Calculations on In₂Zn₃S₆ (P3m1) with r2SCAN+rVV10 shifted to the HSE06 gap yield a theoretical absorption onset relative to the band gap of 0.06 eV, a direct absorption onset at α = 10 μm⁻¹ of 2.00 eV, a direct absorption coefficient at 589 nm of 9.1 per μm and an ideal solar cell efficiency η (thickness L = 0.5 μm, direct absorption) of 20.3 %.
With r²SCAN, we obtain for IrMgGe (Pnma) a zz component of the Mg electric-field-gradient tensor in its principal axis system of -1.51 ×10²¹ V/m², an asymmetry parameter of the electric field gradient at Mg of 0.17, a size of the Mg NMR quadrupolar coupling C_Q of 7.27 MHz, a max. NQR freq. (Mg) of 2.17 MHz, a zz component of the Ge electric-field-gradient tensor in its principal axis system of 10.3 ×10²¹ V/m² and an asymmetry parameter of the electric field gradient at Ge of 0.24.
Calculations on α-B (R-3m) (at 10 GPa) with r²SCAN yield a Hill shear modulus of 228.9 GPa, a Young's modulus (Voigt–Reuss–Hill average) of 527.4 GPa, a second-order elastic constant C11 of 539.2 GPa, a second-order elastic constant C12 of 134.8 GPa and a second-order elastic constant C13 of 59.62 GPa. Measurements on B (amorphous) at ambient pressure find a Young's modulus of 441 GPa (rods, about 99 wt% boron). Measurements on B (β-rhombohedral (R-105), R-3m) at ambient pressure find a shear modulus of 203 GPa (sound velocity).
Calculations on HfFe6Ge6 (P6/mmm) with r²SCAN yield an absorptive part of the interband relative permittivity at 0.5 eV of 71, an absorptive part of the interband relative permittivity at 0.75 eV of 51, an absorptive part of the interband relative permittivity at 1 eV of 44, an absorptive part of the interband relative permittivity at 1.25 eV of 32, an absorptive part of the interband relative permittivity at 1.5 eV of 25 and an absorptive part of the interband relative permittivity at 2 eV of 25.